Computed values

According to PBE, CsAgF3 (I4/mcm) has a unit cell volume (Z = 4) of 379.1 Å³ and a volume per atom of 18.95 Å³.
According to PET-OMat-S (machine-learned potential), GaAlSb2 (P-4m2) has a unit cell volume (4 atoms) of 120.6 Å³ and a volume per atom of 30.14 Å³.
At the PET-OMAD-S (machine-learned potential) level, cubic Sc2O3 (Ia-3) shows a cell volume V (80 atoms) of 938.8 Å³.
According to PBEsol, Co₄PtNi₃ (C2/m) has a volume of the unit cell of 178.0 Å³ and a number of atoms in the cell of 16.